CsBi2F7 (Fm-3m)
functional: r2SCAN
unit cell volume: 751.2 Å³
number of formula units Z: 4

Sr3MgAg2 (P4/mmm)
functional: PET-MAD-S 1.6 (machine-learned potential)
unit cell volume (6 atoms): 190.1 Å³

tetragonal Y₅AsSb₄ (No. 139)
functional: PBEsol
unit cell volume: 553.3 Å³
number of formula units Z: 2
volume per atom: 27.67 Å³

Ge2SSe2Te (P3m1)
functional: rVV10
unit cell volume: 147.4 Å³
number of formula units Z: 1

monoclinic PtNi₃Ge₄ (No. 6)
functional: PET-OMat-S (machine-learned potential)
unit cell volume: 116.2 Å³
number of atoms in the cell: 8

trigonal Hf₂NbIr₉ (No. 164)
functional: SevenNet-0 (machine-learned potential)
unit cell volume (Z = 1): 185.3 Å³

orthorhombic Nb₅Cr (No. 65)
functional: optB86b-vdW
unit cell volume: 203.3 Å³
number of atoms in the cell: 12

orthorhombic TeS₂ (No. 18)
functional: r²SCAN+rVV10
unit cell volume (Z = 2): 163.6 Å³

orthorhombic Zr₃WSi₂ (No. 42)
functional: PET-OMAD-S (machine-learned potential)
unit cell volume (Z = 4): 417.9 Å³
volume per atom: 17.41 Å³

cubic Ta₃Al₂C (No. 213)
functional: r2SCAN
unit cell volume (24 atoms): 351.6 Å³
volume per atom: 14.65 Å³

orthorhombic HfNb₂Mo (No. 65)
functional: PBEsol
unit cell volume (Z = 2): 142.3 Å³

orthorhombic ScMg₂Pd₂Zn (No. 26)
functional: r2SCAN
unit cell volume: 213.5 Å³
number of formula units Z: 2
volume per atom: 17.79 Å³